Calculated properties

Calculations on BiNbF10 (space group P-1, no. 2) with r2SCAN+rVV10 yield an average volume per atom of 14.7 Å³ per atom.

With DFT (r2SCAN), we obtain for MnCu14Ge (space group Amm2, no. 38) an average volume per atom of 11.9 Å³ per atom.

Calculations on CsK2Cu3As2 (space group R-3m) (at 8 GPa) with hybrid DFT (HSE06) yield an average volume per atom of 21.8 Å³ per atom.

Calculations on TbYCu2O4 (space group P-3m1) with DFT (r2SCAN) yield an average volume per atom of 15.4 Å³ per atom.